We ran DFT (r2SCAN) on Ba$_2$AgIn$_3$ intermetallic (#8) and found that its electric field gradient V$_{zz}$ at Ag is 7.30 ×10²¹ V/m² and its EFG asymmetry (Ag) is 0.00.

We ran DFT (r2SCAN) on praseodymium aluminum germanide (Pr$_2$AlGe$_6$) (#12) and found that its electric field gradient V$_{zz}$ at Al is -1.31 ×10²¹ V/m², its EFG asymmetry (Al) is 0.82, its magnitude of the Al quadrupole coupling constant is 4.63 MHz and its maximum aluminum nuclear quadrupole resonance (NQR) frequency is 1.26 MHz.

When scandium cobalt germanide (ScCoGe) (#129) is calculated with DFT (r2SCAN), the electric field gradient V$_{zz}$ at Sc is -0.83 ×10²¹ V/m², the EFG asymmetry (Sc) is 0.00, the magnitude of the Sc quadrupole coupling constant is 4.42 MHz, the maximum scandium nuclear quadrupole resonance (NQR) frequency is 0.947 MHz, the electric field gradient V$_{zz}$ at Co is -3.04 ×10²¹ V/m² and the EFG asymmetry (Co) is 0.00.

We ran DFT (r2SCAN) on Mg2NiH4 (C2/c) and found that its electric field gradient V$_{zz}$ at Ni is -0.73 ×10²¹ V/m², its EFG asymmetry (Ni) is 0.50, its magnitude of the Ni quadrupole coupling constant is 2.86 MHz and its maximum nickel nuclear quadrupole resonance (NQR) frequency is 1.49 MHz.